Simulation summary

formula; space group; theory; result
Co3NiSi8; C2/m; DFT-r2SCAN; cell volume (Z = 2) 301.7 Å³
Hf6NiBi2; P-62m; DFT-r2SCAN; "cell volume (9 atoms) 191.9 Å³; volume per atom 21.32 Å³"
Cd1 Pb3 Se6 Sn2; Amm2; MACE-MPA-0 (machine-learned potential); cell volume (24 atoms) 684.2 Å³
As5 Ga3 In2; Imm2; DFT-PBE; cell volume (20 atoms) 519.8 Å³
NaAgMn2Cl6; R3; r2SCAN+U; "cell volume (hexagonal axes) 681.6 Å³; number of formula units Z 3; volume per atom 22.72 Å³"
Fe4 Hf3 In1; C2/m; DFT-HSE06; "cell volume 240.5 Å³; number of atoms in the cell 16; volume per atom 15.03 Å³"
Cl1 O2 W1; P4/mmm; PET-OMat-S (machine-learned potential); cell volume (4 atoms) 75.22 Å³
Mn31Si12; P321; DFT-r2SCAN; "cell volume (43 atoms) 564.6 Å³; volume per atom 13.13 Å³"
Cu3I2Cl; Pnma; r2SCAN+rVV10; "cell volume 562.1 Å³; number of atoms in the cell 24"
Hf2 Pt5 Sc2 Zr1; Cmcm; DFT-r2SCAN; "cell volume 748.8 Å³; number of atoms in the cell 40"
Ag6AsPO8; P23; SevenNet-l3i5 (machine-learned potential); "cell volume 236.1 Å³; number of formula units Z 1"
MnO(OH); Pna21; r2SCAN+U+rVV10; "cell volume 147.5 Å³; number of formula units Z 4"
Au1 Eu1 Mg2; Cmcm; DFT-PBEsol; cell volume (Z = 4) 380.8 Å³
Cu1 In1 P2 Se6; P-31c; SevenNet-l3i5+D3(BJ) (machine-learned potential); cell volume (Z = 2) 448.5 Å³
Pt2Al3; P-3m1; rMS-RPBEl; cell volume (Z = 1) 80.28 Å³
Co2 Si3 Ti2 Zr1; Cmcm; DFT-r2SCAN; "cell volume 450.6 Å³; number of atoms in the cell 32; volume per atom 14.08 Å³"
HfZrTi2As2; Cmmm; MACE-MPA-0 (machine-learned potential); "cell volume 415.7 Å³; number of atoms in the cell 24; volume per atom 17.32 Å³"
Ba1 O6 Rh1 Ta1; P312; SCAN+rVV10; cell volume (9 atoms) 136.4 Å³
Y3RuIn2; Cmmm; DFT-r2SCAN; "cell volume 578.4 Å³; number of formula units Z 4"
CaLa2Se4; I-42d; DFT-HSE06; "cell volume 737.0 Å³; number of formula units Z 4"
Cu2 Ga1 Mg1; P4/mmm; DFT-r2SCAN; "cell volume (Z = 1) 55.64 Å³; volume per atom 13.91 Å³"
Sc5Pt3; P63/mcm; r2SCAN+rVV10; cell volume (Z = 2) 306.9 Å³
Co2 Ge2 Ni2 Pd2 Si1; Pm; SOGGA; cell volume (9 atoms) 110.6 Å³
Ga1 Ge1 Sn1 Y2; Cm; DFT-r2SCAN; cell volume (10 atoms) 235.5 Å³
Hg1 Zn1 Zr6; Pm-3; DFT-r2SCAN; "cell volume 170.0 Å³; number of formula units Z 1"
Pt1 Sb2 Y5; Pnma; r2SCAN+rVV10; "cell volume (32 atoms) 866.2 Å³; volume per atom 27.07 Å³"
zincite (ZnO); -; DFT-PBEsol; "cell volume 47.44 Å³; number of formula units Z 2"
CaMg8Hg22RuSe32; P-42m; r2SCAN+rVV10; "cell volume (64 atoms) 1801 Å³; volume per atom 28.14 Å³"
SiO2; C2221; BKS (force field); "cell volume (24 atoms) 355.5 Å³; volume per atom 14.81 Å³"
Co2 Cu1 Hf3 In1 Sb2; P3m1; DFT-r2SCAN; "cell volume (Z = 2) 336.1 Å³; volume per atom 18.67 Å³"
Al4 Cu1 Ge2 Y1; R-3m; MACE-MPA-0 (machine-learned potential); "cell volume (hexagonal axes) 457.3 Å³; number of atoms in the cell 24"
C1 Hf2 Sn1; R3m; DFT-PBEsol; "cell volume (hexagonal axes) 203.7 Å³; number of atoms in the cell 12"